Computed values

r²SCAN predicts that InAm2NbO7 in Imma has an unsigned quadrupole coupling constant (QCC) of Nb of 86.1 MHz and a position of the highest-frequency peak in the niobium NQR spectrum of 14.2 MHz.
r²SCAN gives In4Sb3Se in I-42m a TCR at 300 K of 0.34 % per K, an electrical resistivity at 77 K of 15 μΩ cm, a 300 K resistivity of a 8 nm line along the most conductive of the three axes of 95 μΩ cm, a current-weighted electron mean free path at 300 K of 6.1 nm, a Drude relaxation time at 300 K of 8.9 fs and an electronic thermal conductivity κe at 300 K estimated using the Wiedemann-Franz law of 11 W/(m K).
DD-r2SCANH with spin-orbit coupling gives BaLuHO2 in P212121 a calculated band gap of 5.78 eV.
r²SCAN predicts that Fr2NbSeCl5 in I4mm (under uniaxial strain of +1.5% in the [001] direction) has a lowest optical-branch frequency at the BZ center (negative for an imaginary mode) of 34.58 cm^-1, an average ε∞ of 3.198, a n_avg (long-wavelength limit, mean over directions) of 1.788 and a birefringence Δn (ne − no) of 0.085.